MACE-MPA-0 (machine-learned potential) gives KLaZr2O6 (Amm2) a unit cell volume of 294.8 Å³, a number of formula units Z of 2 and a volume per atom of 14.74 Å³. r2SCAN+D3(BJ) gives GaAlO$_3$ (#8) a unit-cell volume of 197.1 Å³ and a number of formula units Z of 4. r²SCAN gives Ge3SiC2 (Imm2) a volume of the conventional unit cell (12 atoms) of 186.5 Å³. r2SCAN+D3(BJ) gives LaAsO$_3$ (#160) (remark: doubtful: it relaxed to a cell whose proportions differ from the given one's by over 8%) a cell volume (hexagonal axes, Z = 3) of 293.0 Å³ and a volume per atom of 19.54 Å³. r²SCAN predicts that L21 FeCo$_2$Ge has a cell volume (16 atoms) of 185.6 Å³. r2SCAN+SOC predicts that K$_4$TlInCl$_6$ (#12) has a unit cell volume of 761.5 Å³ and a number of formula units Z of 2. r2SCAN+D3(BJ) predicts that InGa$_2$Se$_3$ (#12) has a unit-cell volume of 630.1 Å³, a number of formula units Z of 4 and a volume per atom of 26.25 Å³. MACE-MPA-0+D3(BJ) (machine-learned potential) gives SnS$_2$ (#227) a cell volume (48 atoms) of 1091 Å³. r²SCAN predicts that ScGaSi2O7 (C2) has a unit cell volume (Z = 2) of 239.3 Å³. HSE gives MgIn2SiAs4 (I-4) a conventional cell volume of 413.0 Å³ and a number of atoms in the cell of 16. r²SCAN gives Sr3Mg11 (Immm) a volume of the conventional unit cell (Z = 2) of 820.7 Å³. GGA-PBEsol predicts that Sc$_4$AlSeS$_2$ (#10) has a cell volume V of 149.6 Å³ and a number of atoms in the cell of 8. r2SCAN+rVV10 predicts that garnet-type Sr$_3$Cr$_2$Ge$_3$O$_{12}$ has a conventional cell volume of 1965 Å³ and a number of formula units Z of 8. GGA-PBEsol predicts that AlB$_3$N$_2$As$_2$ (#156) has a unit cell volume of 87.65 Å³ and a number of formula units Z of 1. SevenNet-0 (machine-learned potential) predicts that RbLiTa2O6 (Amm2) has a cell volume (20 atoms) of 262.5 Å³. r2SCAN+rVV10 predicts that monoclinic Tl2TiI4Cl2 (C2/m, No. 12) has a conventional cell volume of 598.7 Å³, a number of atoms in the cell of 18 and a volume per atom of 33.26 Å³.